[r²SCAN] YZrCo₈B₂ in Cmmm: mean Bader basin volume (Y) = 13.9 Å³, mean Bader basin volume (Zr) = 13.5 Å³, mean Bader basin volume (Co) = 12.5 Å³, mean Bader basin volume (B) = 8.2 Å³
[OFR2] Bi2Te3-type In2Te3 in R-3m, +0.75% uniaxial strain along [11-20]: density of states within about 0.2 eV of the Fermi level = 0.261 states/eV per atom
[r2SCAN+rVV10] niobium monoselenide in P2₁/m: volume = 20.1 Å³/atom
[r²SCAN] LaFeNi₃Cu in P-6m2: unscreened plasma energy of free electrons = 4.06 eV, least unscreened plasma energy over polarisations = 3.39 eV, lowest plasmon = 9.23 eV, plasmonic quality −ε1/ε2 at 633 nm = 0.34, sunlight absorbed by an opaque piece = 38 %, daylight through a 10 nm film = 22 %
[r²SCAN] YScPd₄Al₂ in P-6m2: elastic constant (C11) = 182 GPa, elastic constant (C12) = 104 GPa, elastic constant (C13) = 87.6 GPa, elastic constant (C33) = 169 GPa, elastic constant (C44) = 35.6 GPa
[HSE] (001) Sr₃Si₄P₆ surface in P2₁/m, top layer 2 P, then Sr, from the bulk band edges: surface ionization energy = 4.90 eV
[HSE] dicalcium aluminate in Immm, lattice parameters set to Sr₂Al₂O₅ values: mean distance to the nearest neighbour = 1.888 Å, mean distance from the Ca site to its 6 nearest neighbours = 2.515 Å
[r²SCAN] Ca₂Pt₄GaSi₃ in P-4m2: resistivity times mean free path along worst axis = 38.9 ×10⁻¹⁶ Ω m²